Computed values

BiYO2Cl2 [P4mm, tetragonal]
functional: r2SCAN meta-GGA
theoretical density: 6.24 g/cm^3
ΔE vs. competing phases: 15 meV per atom
cohesive energy of the solid: 4.85 eV/atom

In4GaAlP6 [Cm]
functional: DFT (PBEsol)
remark: doubtful
low-frequency dielectric constant: 13

TiVAs2 [P-3m1]
functional: r2SCAN meta-GGA
theoretical density: 5.98 g/cm^3
ΔE vs. competing phases: 6 meV per atom
cohesive energy of the solid: 4.63 eV/atom
total density of states (TDOS) at EF: 0.53 per eV per atom

Bi2LuO4Cl [P4/mmm, tetragonal], neutral bismuth self-interstitial, 32-atom supercell
functional: r2SCAN meta-GGA
net μ_spin per cell: 1 μB
maximum local spin moment: 0.466 μB

potassium-doped SnSe with a dopant concentration of 10^17 cm⁻³, grown at 700 °C and anion share 1
functional: VASP (PBEsol with hybrid band edges)
base-10 logarithm of the hole concentration per cm³: 19.75
compensating charge density (log10 of the value in cm⁻³): 15.94

Rb2NaVF6 [Fm-3m]
functional: r2SCAN+U
bulk modulus K: 48 GPa

yttrium gallium nitride YGaN2 [P3m1, trigonal], -1% (0001) biaxial strain
functional: HSE06@PBE
calculated electronic band gap: 2.1 eV

B3 AlP, +2.4% (001) biaxial strain
functional: HSE06@PBE
calculated electronic band gap: 2.0 eV
lab value: unstrained AlP (zinc blende, F-43m): band gap 2.43 eV (298 K)

Ag2Cd(CN)4 [C2/m]
functional: r2SCAN meta-GGA
theoretical density: 3.57 g/cm^3
ΔE vs. competing phases: 415 meV per atom
cohesive energy of the solid: 4.74 eV/atom

CmTaO4 [C2/c, monoclinic]
functional: r2SCAN meta-GGA
max. atomic moment: 6.44 μB
spontaneous magnetization: 0.00 T
energetic preference for ferromagnetism over the lowest-lying alternative ordering: -8 meV per magnetic atom

magnesium aluminum boride MgAl2B6 [P6/mmm, hexagonal]
functional: r2SCAN meta-GGA
mean atomic volume: 9 Å³/atom

thallium gold telluride TlAuTe [P2_13, cubic]
functional: DFT (PBEsol)
theoretical density: 10.01 g/cm^3

Heusler Pd2TiAl [Fm-3m]
functional: r2SCAN meta-GGA
net magnetization: 0.0 μB/atom

Li6CuCo2O6F3 [P-31m]
functional: r2SCAN+U
remark: the magnetic order is undecided
max. atomic moment: 1.01 μB
spontaneous magnetization: 0.16 T
energetic preference for ferromagnetism over the lowest-lying alternative ordering: 0.0 meV per magnetic atom

tungsten molybdenum oxide WMoO6 [Pm, monoclinic], ultrathin sheet, 1L
functional: vdW-DF-C09
cleavage energy: 0.6 J/m2

barium tin bismuth antimonide BaSn2Bi2Sb2 [R-3m, rhombohedral]
functional: r2SCAN+rVV10
mean atomic volume: 34 Å³/atom